With AMSET without the carriers' screening of phonons (r2SCAN's bands fitted to HSE06's, with spin-orbit coupling), we obtain for SiTeS (space group Pbcm) (temperature: 600, bands: hse06, carriers: electrons, doping: 19) a Seebeck coefficient calculated with AMSET at 600 K and an electron concentration of 10¹⁹ cm⁻³ of -324 μV K⁻¹, an AMSET power factor at 600 K and optimal electron doping of 4.7 μW/(cm K²), a maximum n-type power factor along the best axis at 600 K (AMSET) of 6.0 μW/(cm K²), an n-type power factor anisotropy at 600 K (AMSET, best-axis peak over worst-axis value at the same doping) of 1.6 and a maximum n-type thermoelectric figure of merit at 600 K for an assumed κL of 0.25.